1. L12 VPd3: PBEsol+SOC calculated band gap 0.0 eV
2. BaAuNiAs2 (#119): DFT (PBEsol) density of states within about 0.2 eV of the Fermi energy 0.574 states/eV per atom